Simulation summary

Mg8Ir2Sn (Immm)
functional: r²SCAN
calculated band gap with spin-orbit coupling: 0.00 eV

cubic gallium nitride (110) with a zinc phosphide (100) overlayer
functional: r2SCAN+rVV10
work of separation: 1.50 J/m²
shortest distance across: 1.77 Å
interface dipole: 0.53 eV

Li3ErY2Te6 (C2/m)
functional: r2SCAN+rVV10
remark: 4f levels left out
energy above hull: 0.0 meV/atom
density: 5.55 g/cm³
formation energy with spin-orbit coupling: -1.512 eV/atom

V2SiO5 (Fddd), neutral O vacancy, site 32h at 0.0 0.0 0.3, O-rich
functional: r2SCAN+U
change of net moment: 0.0 μB